Simulation summary

crystal, space group, functional, mean Au-site bond distance (CN = 10) [Å]
YAuGa, C2/m, DFT (r2SCAN), 2.981